First-principles data

When a neutral Ti antisite on the Pd site (Ti_Pd) in PdTiGe in P-6m2, hexagonal (36-atom cell, chemical potentials of the pure elements) is calculated with LDA (remark: doubtful: it includes the strain energy of another functional's geometry), the formation energy is 1.1 eV.

We ran r²SCAN on a neutral W vacancy in WMo3 in Fm-3m (W-rich) and found that its formation energy is 3.2 eV.

We ran r2SCAN+rVV10 on a neutral Al vacancy (V_Al) in AlGa3Sb4 in P-43m, cubic (Al-rich limit) and found that its formation energy is 2.4 eV.

We ran GGA-PBEsol on a neutral H interstitial (H_i) in Co3ZrSi2 in C2/m, monoclinic (36-atom cell, chemical potentials of the pure elements) and found that its formation energy is -0.2 eV.

When a neutral Cd vacancy (V_Cd) (site 4 of 4) in ZnCdTe2 in P1, triclinic (32-atom cell, chemical potentials of the pure elements) is calculated with MACE-MPA-0 (machine-learned potential), the formation energy is 1.8 eV.

When a neutral Ca vacancy in CaMgP in I4/mmm (30-atom cell, from the pure elements) is calculated with rVV10 (remark: doubtful: it includes the strain energy of another functional's geometry), the formation energy is 2.5 eV.

When a neutral Gd vacancy in Gd2TiO5 in Pnma (site 4c at 0.11 0.25 0.22, Gd-rich) is calculated with r²SCAN, the formation energy is 13.8 eV.

We ran GAM on a neutral In vacancy (V_In) (4-fold site) in In4BiCuSe8 in R3m, rhombohedral (28-atom cell, chemical potentials of the pure elements) (remark: doubtful: it includes the strain energy of another functional's geometry) and found that its formation energy is 1.9 eV.

When a neutral Cu vacancy in chalcopyrite CuGaTe2 in I-42d (Cu-rich) is calculated with r2SCAN+rVV10, the formation energy is 0.1 eV.

We ran r²SCAN on a neutral Si vacancy (V_Si) in InPt5Si in P4/mmm, tetragonal (Si-rich limit) and found that its formation energy is 4.6 eV.

We ran PET-OMat-S (machine-learned potential) on a neutral Cd antisite on the As site (Cd_As) in CdSiAs2 (cadmium silicon diarsenide) in P-4m2, tetragonal (32-atom cell, chemical potentials of the pure elements) and found that its formation energy is 0.9 eV.

We ran BEEF-vdW on a neutral Zn vacancy (V_Zn) in ZnCu6Pt in P4/mmm, tetragonal (32-atom cell, chemical potentials of the pure elements) (remark: doubtful: it includes the strain energy of another functional's geometry) and found that its formation energy is 1.1 eV.